r2SCAN+rVV10 run on Sr3Si2P4 (C2/c, #15) finished: electron density of states mass = 0.60 m_e, effective density of conduction states at 300 K = 1.2e+19 per cm³, distance to the next conduction band = 1.06 eV, hole mass = 1.5 m_e, hole density of states mass = 2.7 m_e, effective density of valence states at 300 K = 1.1e+20 per cm³
DFT (r2SCAN) run on westerveldite (iron monoarsenide), (001) face, 8.9 Å film (remark: not the ground state) finished: magnetic moment = 0.93 μB/atom
DFT (r2SCAN) run on ordered Ga0.25Al0.75P (P-43m, #215) finished: mean static permittivity = 10.0, mean polar phonon = 58 meV, mean phonon = 37 meV
DFT (r2SCAN) run on TiW (Fd-3m, #227), (111) face, Ti termination above W finished: tensile surface stress averaged over directions = 2.4 N/m
r2SCAN+rVV10 run on CsYAuTe3 (Cmcm, #63) finished: states at the Fermi level per eV per atom of its element (Y 4d) = 0.14, states at the Fermi level per eV per atom of its element (Au 5d) = 0.34, states at the Fermi level per eV per atom of its element (Te 5s) = 0.004, states at the Fermi level per eV per atom of its element (Te 5p) = 0.67
r2SCAN+U+rVV10, with HSE06's ε∞ run on Y3WO7 (Cmcm, #63) finished: static dielectric constant = 35.4
r2SCAN+rVV10 with HSE06 band edges run on 1L BiOI contacted by Tl(0001) (remark: this method failed a lab check: a barrier's change between two contacts, against spectra) finished: hole barrier = 2.619 eV
Boltzmann equation in r2SCAN run on Mg2CdZnSe4 (I-42m, #121) finished: share of the lattice thermal conductivity that is tunnelling between modes at 300 K by the Boltzmann equation in r2SCAN = 1.00 %, ratio of the best direction's lattice thermal conductivity to the worst's at 300 K by the Boltzmann equation in r2SCAN = 1.23, lattice thermal conductivity in its worst direction at 300 K by the Boltzmann equation in r2SCAN = 6.60 W/(m K), mean width of the phonons, as a share of their frequency, at 300 K by the Boltzmann equation in r2SCAN = 0.90 %, mean lattice thermal conductivity in r2SCAN at 300 K = 7.6 W/(m K)